DFT results

We ran r2SCAN+rVV10 on Fm-3m Pt(111) on P63/mmc Zn(0001) and found that its work of separation is 3.16 J/m², its shortest distance across is 2.47 Å and its contact potential is 1.63 eV.
We ran r2SCAN+rVV10 on an AlInP₂ (001) [zincblende (100)]/Ar (100) junction and found that its work of separation is 0.112 J/m², its shortest distance across is 3.59 Å and its interface dipole is 0.203 eV.
We ran r2SCAN+rVV10 on a PdCoO₂ (01-15)/AcH₂ (111) junction and found that its work of separation is 3.17 J/m², its shortest distance across is 1.58 Å and its contact potential is 3.42 eV.
When Ru (0001) on an orthorhombic perovskite-type LaInO₃ (100) substrate is calculated with r2SCAN+rVV10 (remark: this method failed a lab check: a work of adhesion's change between two substrates), the work of separation is 2.02 J/m², the work of adhesion (at most twice the metal's surface energy) is 2.02 J/m² and the contact angle is 112 degrees.
We ran r2SCAN+rVV10 on a SmRh (110)/NiSi (001) junction and found that its work of separation is 4.10 J/m², its shortest distance across is 2.38 Å and its contact potential is -1.02 eV.
We ran r2SCAN+rVV10 on a cubic C (100)/NaErS₂ (10-14) junction and found that its work of separation is 0.73 J/m², its shortest distance across is 1.87 Å and its interface dipole is 1.61 eV.
When a Na₂PtO₂ (011)/InGaAs₂ (100) [zincblende (110)] junction is calculated with r2SCAN+rVV10, the work of separation is 0.47 J/m², the shortest distance across is 2.22 Å and the interface dipole is -1.77 eV.
We ran r2SCAN+rVV10 on a ferroelectric orthorhombic ZrO₂ (100)/Ge₄As₂Te₇ (0001) junction and found that its work of separation is 0.18 J/m², its shortest distance across is 3.07 Å and its interface dipole is 0.28 eV.
We ran r2SCAN+rVV10 on a LiTl (110)/RuGe (110) junction (remark: this method failed a lab check: work of separation) and found that its work of separation is 1.99 J/m².
We ran r2SCAN+rVV10 on an Al (110)/Co₂FeSi (110) junction and found that its work of separation is 3.23 J/m², its shortest distance across is 2.43 Å and its contact potential is -0.805 eV.
When a Mo₂C (010)/NiGe (001) junction is calculated with r2SCAN+rVV10, the work of separation is 3.35 J/m², the shortest distance across is 1.96 Å and the contact potential is -0.32 eV.
We ran r2SCAN+rVV10 on a SnO₂ (101)/Ba₃As₂O₈ (0001) junction, fit 2 and found that its work of separation is 0.526 J/m², its shortest distance across is 2.84 Å and its interface dipole is 0.965 eV.